Calculated properties

CoNiO3 (space group R3)
functional: r2SCAN+U
cell volume V (hexagonal axes): 263.1 Å³
number of formula units Z: 6